First-principles data

Cu3Au-type MnPd$_{3}$ by PBEsol+DMFT at 600 K with a fixed double counting → minimum of the magnetic-ion character at the VBM and at the CBM (DMFT, 0 if gapless or if the gap is set by a wide band) 0.00 %, average long-lived magnetic moment of the Mn atoms from DMFT 4.13 Bohr magnetons